DFT results

r²SCAN gives a (0001)-oriented surface of CaMnZnP2 in P3m1 a surface energy of 0.8 J/m2.
r2SCAN+rVV10 predicts that a (11-20)-oriented surface of SmInS3 in R3c has a surface energy of 0.7 J/m2.
r²SCAN gives a (100)-oriented surface of Nd2HgO4 in C2/m (terminated by O over O and NdHg) a surface energy of 0.7 J/m2.
r²SCAN predicts that a (100)-oriented surface of CaFe4As12 skutterudite has a surface energy of 0.9 J/m2.